Task: estimate the phonons at Γ and the response to a field (r2SCAN+rVV10) result for Mg3HgCd2Sb12 (C2) (temperature: 600, bands: hse06, carriers: holes, doping: 19).
Answer: low-frequency dielectric constant used as input to AMSET 23.2 and effective polar phonon energy 9 meV

Q: What does phonons at Γ and the response to a field (r2SCAN) give for Ba4BiNSe (#107) (temperature: 600, bands: hse06, carriers: holes, doping: 19)?
A: The low-frequency dielectric constant used as input to AMSET is 29.9 and the effective polar phonon energy is 22 meV.

Task: estimate the phonons at Γ and the response to a field (r2SCAN+rVV10) result for Bi2KTe4Tl (#166) (temperature: 600, bands: hse06, carriers: holes, doping: 19).
Answer: low-frequency dielectric constant used as input to AMSET 50.1 and effective polar phonon energy 16 meV

Task: estimate the phonons at Γ and the response to a field (r2SCAN+rVV10) result for PbS2Sn (#14) (temperature: 600, bands: hse06, carriers: electrons, doping: 19).
Answer: low-frequency dielectric constant used as input to AMSET 32.6 and effective polar phonon energy 30 meV

Task: estimate the phonons at Γ and the response to a field (r2SCAN) result for LiSbTeO6 (R3) (temperature: 600, bands: hse06, carriers: electrons, doping: 19).
Answer: low-frequency dielectric constant used as input to AMSET 12.3 and effective polar phonon energy 68 meV

Task: estimate the phonons at Γ and the response to a field (r2SCAN+rVV10) result for AlTe (aluminum monotelluride) (#194).
Answer: low-frequency dielectric constant used as input to AMSET 8.5 and effective polar phonon energy 36 meV

Q: What does phonons at Γ and the response to a field (r2SCAN+U) give for MoO6Sc2 (#150) (temperature: 900, bands: hse06, carriers: electrons, doping: 19)?
A: The low-frequency dielectric constant used as input to AMSET is 37.3 and the effective polar phonon energy is 71 meV.